First-principles data

r2SCAN gives NaCN2H (Pbcm) an energy above the convex hull of 41 meV per atom, a cohesion energy of 4.47 eV per atom and a density ρ of 1.84 g/cm³.

r2SCAN+U gives triclinic Na2Ni2O5 (P1) an energy above the convex hull of 67 meV per atom and a density ρ of 4.21 g/cm³.

r2SCAN+U gives Rb2Ni(SeO4)2·6H2O (P21/c) an energy above the convex hull of 0.0 meV per atom and a density ρ of 2.91 g/cm³.

r2SCAN+U+rVV10 gives tetragonal Rb2NiAuBr6 (I4/mmm) an energy above the convex hull of 74 meV per atom, a density ρ of 5.10 g/cm³ and an E_form (SOC) of -1.009 eV per atom.

r2SCAN predicts that orthorhombic BaMgZnS3 (Cmcm) has an energy above the convex hull of 35 meV per atom, a cohesion energy of 4.02 eV per atom and a density ρ of 4.02 g/cm³.

r2SCAN+rVV10 predicts that monoclinic Li3YBr6 (C2) has an energy above the convex hull of 3 meV per atom, a cohesion energy of 3.70 eV per atom and a density ρ of 3.82 g/cm³.

r2SCAN gives trigonal NaTaTeO6 (P-31c) an energy above the convex hull of 34 meV per atom, a cohesion energy of 5.17 eV per atom, a density ρ of 5.84 g/cm³ and an E_form (SOC) of -2.015 eV per atom.

r2SCAN gives Cs2Na3TlO4 (P21/c) an energy above the convex hull of 0.0 meV per atom, a cohesion energy of 3.11 eV per atom, a density ρ of 5.23 g/cm³ and an E_form (SOC) of -1.303 eV per atom.

r2SCAN+U predicts that rhombohedral SrPuCl6 (R-3) has an energy above the convex hull of 15 meV per atom and a density ρ of 3.62 g/cm³.

r2SCAN+rVV10 gives monoclinic C7H6ClN5 (P21/c) an energy above the convex hull of 329 meV per atom, a cohesion energy of 4.87 eV per atom and a density ρ of 1.60 g/cm³.

r2SCAN predicts that Li3Pm2ErSe6 (C2/m) (remark: 4f levels left out) has an energy above the convex hull of 3 meV per atom and a density ρ of 5.50 g/cm³.

r2SCAN+rVV10 gives monoclinic Tl3Bi2PuS6 (C2/m) an energy above the convex hull of 1 meV per atom, a cohesion energy of 3.70 eV per atom, a density ρ of 7.56 g/cm³ and an E_form (SOC) of -0.740 eV per atom.